Computed values

r²SCAN+rVV10 gives Pr3SbSe3 (space group #5) (remark: 4f moments left out) a net magnetic moment of 0.00 μB per formula unit.
DFT (r2SCAN) predicts that Nb3SeS3 (space group #176) has a total spin moment of 0.00 μB per formula unit.
DFT (r2SCAN) predicts that Co3N2 (space group #139) (remark: another spin order may be lower) has a net magnetic moment of 0.89 μB per formula unit.
PBE+U gives EuAuIn (space group #62) (remark: other calculations of this phase find no net moment) a net moment of 7.16 μB/formula unit.
DFT (r2SCAN) gives Pt2Be (space group #139) a magnetic moment per formula unit of 0.00 μB.
DFT (r2SCAN) predicts that PbO2 (space group I-42d) has a net magnetic moment of 0.00 μB per formula unit.
DFT-PBEsol predicts that B19 TiAu (remark: other calculations of this phase find no net moment) has a magnetic moment per formula unit of 0.79 μB.
r²SCAN+U predicts that hexagonal Ce2O3 has a total magnetic moment per formula unit of 0.00 μB.
DFT (r2SCAN) predicts that Sc2BiTe (space group #194) has a total magnetic moment of 0.00 μB/formula unit.
PBE+U gives CdV2P4O14 (space group P-1) a magnetic moment per formula unit of 4.0 μB.
WC predicts that L21 Co2FeSi has a magnetic moment of 5.21 μB per formula unit.
DFT-PBEsol gives PtCo3 (space group #44) a net magnetic moment of 5.39 μB per formula unit.
DFT (r2SCAN) gives LiAg (space group #59) a total spin moment per formula unit of 0.00 μB.
BEEF-vdW predicts that Ti2WCr3 (space group #123) (remark: another spin order may be lower) has a magnetic moment of 1.43 μB per formula unit.
r²SCAN+rVV10 predicts that K2FeAuBr6 (space group #2) has a magnetic moment per formula unit of 0.00 μB.
PBEsol+SOC predicts that Fe2Co2PtNi (space group #164) (remark: another spin order may be lower) has a magnetic moment of 9.62 μB per formula unit.
rVV10 predicts that Fe2Co3PtNi2 (space group #47) (remark: another spin order may be lower) has a net magnetic moment of 11.59 μB/formula unit.
DFT (r2SCAN) gives Nd2ZnSi3 (space group #44) (remark: 4f moments left out) a net magnetic moment of 0.00 μB/formula unit.
hybrid DFT (HSE06) predicts that NaLaW2O8 (space group I-4) has a total magnetic moment of 0.00 μB per formula unit.
DFT-PBEsol gives NaPt2Al4 (space group #166) a net magnetic moment of 0.00 μB per formula unit.
rSCAN predicts that SnPtNi6 (space group #123) (remark: another spin order may be lower) has a magnetic moment of 2.73 μB per formula unit.
r²SCAN+U+rVV10 gives Mo6PCl17 (space group #44) a magnetic moment per formula unit of 0.00 μB.
revPBE gives CrN (space group #139) a net magnetisation per formula unit of 0.00 Bohr magnetons.
r²SCANh gives Li2AgAuS2 (space group C2/m) a total magnetic moment per formula unit of 0.00 μB.